Calculated properties

HSE06 with spin-orbit coupling gives SrAg₄Bi₂ [#166] a bandgap calculated using HSE06 with SOC of 0.00 eV and a HSE06 topological band gap of 0.00 eV.